{"compound": "CaSnN2", "space_group": "I41/amd", "method": "DFT-HSE06", "cell volume (Z = 4) [Å³]": 211.5}
{"compound": "Mn2Fe3Ni5", "space_group": "P2/m", "method": "MEAM (force field)", "remark": "doubtful: it relaxed to a cell whose proportions differ from the given one's by over 8%", "cell volume [Å³]": 115.8, "number of atoms in the cell": 10}
{"compound": "antifluorite Li2S", "method": "DFT-PBE", "cell volume (12 atoms) [Å³]": 185.7, "volume per atom [Å³]": 15.47}
{"compound": "schiavinatoite (BNbO4)", "method": "DFT-PBEsol", "cell volume (24 atoms) [Å³]": 211.9}
{"compound": "CeIrSn", "space_group": "P-62m", "method": "DFT-r2SCAN", "cell volume [Å³]": 196.9, "number of atoms in the cell": 9}
{"compound": "CaCo2SiSn", "space_group": "I4mm", "method": "DFT-PBEsol", "cell volume (10 atoms) [Å³]": 167.8}
{"compound": "FeCoSi2", "space_group": "P21/m", "method": "DFT-r2SCAN", "cell volume [Å³]": 93.52, "number of atoms in the cell": 8}
{"compound": "Rh3Ni3Ru2Al8", "space_group": "P4mm", "method": "DFT-PBEsol", "cell volume [Å³]": 202.0, "number of atoms in the cell": 16, "volume per atom [Å³]": 12.63}
{"compound": "RuCo4Al5", "space_group": "Cmmm", "method": "MACE-MPA-0 (machine-learned potential)", "cell volume (Z = 2) [Å³]": 240.9}
{"compound": "MoB-type WB", "method": "AM05", "cell volume [Å³]": 163.3, "number of formula units Z": 8, "volume per atom [Å³]": 10.21}
{"compound": "NbPt2", "space_group": "Immm", "method": "rVV10", "cell volume [Å³]": 99.71, "number of atoms in the cell": 6}
{"compound": "Zn2TiSiO6", "space_group": "R3", "method": "MACE-MPA-0 (machine-learned potential)", "cell volume (hexagonal axes, Z = 3) [Å³]": 289.8, "volume per atom [Å³]": 9.659}